First-principles data

sodium phosphate monobasic (NaH₂PO₄) (P2₁/c) by r2SCAN → modulus of elasticity in shear 20 GPa, modulus of elasticity 51 GPa
LaRuCoB₂ (lanthanum ruthenium cobalt boride) (I-4m2), (100) surface, film thickness 11.3 Å by r2SCAN+rVV10 → workfunction 4.14 eV
La₀.₇₅In₁.₂₅O₃ (Ia-3), substitutionally disordered alloy by HSE06 → calculated band gap including spin-orbit coupling 3.24 eV
NiZr₂Te₄ (nickel zirconium telluride) (P-3m1) by r2SCAN → mass density 6.71 g/cm3, energy above the lowest-energy combination of other phases 56 meV atom⁻¹, cohesive energy 4.45 eV atom⁻¹, total density of states (TDOS) at E_F 0.19 per eV per atom
scheelite-type calcium molybdenum oxide by PET-OMat-S (machine-learned potential) → bulk modulus K 73 GPa [expt.: bulk modulus 81 GPa (powellite, single crystal, 298 K, adiabatic)]
Ba₃GaAs₃ (barium gallium arsenide) (Pnma) by r2SCAN+rVV10 → modulus of elasticity in shear 21.2 GPa, modulus of elasticity 54.4 GPa, Poisson ratio 0.28, mass density 5.17 g/cm3, bulk modulus 41.2 GPa, universal anisotropy index A^U 0.36 [expt.: Ba3GaAs3 (orthorhombic): density 5.17 g/cm³ (200 K, calculated from X-ray cell)]
GaZr₂Te₄ (gallium zirconium telluride) (C2/m) by r2SCAN+rVV10 → bulk modulus K 29 GPa
Ba₃Cr₂S₆ (barium chromium sulfide) (I4/mmm) by optB88-vdW (remark: doubtful: it includes the strain energy of another functional's geometry) → enthalpy of formation -1.66 eV atom⁻¹
TlPaI₆ (thallium protactinium iodide) (C2/m) by r2SCAN+SOC → spin splitting ΔE_VB 0.00 meV, valence-band linear Rashba/Dresselhaus spin-splitting coefficient 0.00 eV Å, spin-orbit-induced spin splitting in the conduction band 0.00 meV, linear spin-splitting coefficient of the conduction band 0.00 eV Å
ordered HgSe₀.₆₂₅Te₀.₃₇₅ (P3m1) by PBEsol → enthalpy of formation -0.17 eV atom⁻¹
intermetallic CeZnSn (P6₃/mmc) by r2SCAN (remark: the magnetic order is undecided) → site magnetic moment (max.) 1.09 Bohr magnetons, saturation magnetic polarisation J_s 0.00 T, magnitude of the spin polarisation P at the Fermi energy 0.00 %, magnetic energy difference ΔE = E_other − E_FM (lowest-energy other order) -2 meV per magnetic atom
platinum monosulfide (PtS) (P4₂/m), [100], [001] shear strain component = +2.25% by PBEsol → ΔE vs. the undeformed cell 1.163 meV atom⁻¹, shear stress τ 0.986 GPa